Computed values

[r²SCAN+rVV10] Mg2TeS in I-42d: rigidity modulus = 16.5 GPa, modulus of elasticity = 44.4 GPa, lateral contraction ratio ν = 0.35, theoretical density = 3.16 g/cm^3, bulk modulus B = 48.6 GPa, universal anisotropy = 1.3
[r²SCAN+rVV10] YZr2O5Cl in P21/c: rigidity modulus = 58 GPa, modulus of elasticity = 142 GPa
[r²SCAN+U] bismuth chromium oxide Bi3CrO7 in C2221, #20: rigidity modulus = 66.3 GPa, modulus of elasticity = 171 GPa, lateral contraction ratio ν = 0.29, theoretical density = 8.86 g/cm^3, bulk modulus B = 136 GPa, universal anisotropy = 0.11
[r2SCAN meta-GGA] La-Cu-In-Ga compound LaCuInGa2 in Imm2, #44: rigidity modulus = 43.1 GPa, modulus of elasticity = 110 GPa, lateral contraction ratio ν = 0.27, theoretical density = 7.35 g/cm^3, bulk modulus B = 79.9 GPa, universal anisotropy = 0.68
[r2SCAN meta-GGA] Y-Sc-In compound Y2ScIn3 in P4/mmm, #123: rigidity modulus = 25.6 GPa, modulus of elasticity = 67.8 GPa, lateral contraction ratio ν = 0.32, theoretical density = 6.26 g/cm^3, bulk modulus B = 63.9 GPa, universal anisotropy = 5.4
[r²SCAN+rVV10] P2Se2Zn5 in P-4m2, #115: rigidity modulus = 37 GPa, modulus of elasticity = 96 GPa
[r2SCAN meta-GGA] zirconium vanadium carbide ZrV3C in Pnma, #62: rigidity modulus = 95 GPa, modulus of elasticity = 246 GPa
[r2SCAN meta-GGA] sodium sulfide Na2S in P63/mmc, #194: rigidity modulus = 11.1 GPa, modulus of elasticity = 29.8 GPa, lateral contraction ratio ν = 0.34, theoretical density = 2.15 g/cm^3, bulk modulus B = 28.3 GPa, universal anisotropy = 4.0; vs experiment: Na2S (antifluorite, Fm-3m): bulk modulus = 49.4 GPa; Na2S (cubic, Fm-3m): density = 1.856 g/cm³ (287 K)
[r2SCAN meta-GGA] Ti-Cu-Ga compound Ti3CuGa2 in P4/mmm, #123: rigidity modulus = 71.8 GPa, modulus of elasticity = 182 GPa, lateral contraction ratio ν = 0.26, theoretical density = 6.37 g/cm^3, bulk modulus B = 129 GPa, universal anisotropy = 0.83
[r²SCAN+rVV10] Ca-Mg-Bi compound CaMg2Bi2 in P-3m1, #164: rigidity modulus = 27 GPa, modulus of elasticity = 66 GPa
[r²SCAN+U] lutetium copper oxide LuCu2O4 in I41/a, #88: rigidity modulus = 77 GPa, modulus of elasticity = 202 GPa
[r2SCAN meta-GGA] rubidium aluminum titanium oxide RbAlTi3O8 in Cm, #8: rigidity modulus = 65 GPa, modulus of elasticity = 171 GPa
[r2SCAN meta-GGA] Th-Hg compound ThHg2 in P63/mmc, #194: rigidity modulus = 38 GPa, modulus of elasticity = 100 GPa
[r2SCAN meta-GGA] barium magnesium oxide BaMg2O3 in Immm, #71: rigidity modulus = 68 GPa, modulus of elasticity = 171 GPa
[r2SCAN meta-GGA] lutetium germanide Lu3Ge4 in Cmcm, #63: rigidity modulus = 57.6 GPa, modulus of elasticity = 141 GPa, lateral contraction ratio ν = 0.23, theoretical density = 9.37 g/cm^3, bulk modulus B = 85.8 GPa, universal anisotropy = 0.14
[r2SCAN meta-GGA] B3SiY2 in Fmmm, #69: rigidity modulus = 135 GPa, modulus of elasticity = 310 GPa, lateral contraction ratio ν = 0.15, theoretical density = 4.82 g/cm^3, bulk modulus B = 145 GPa, universal anisotropy = 0.12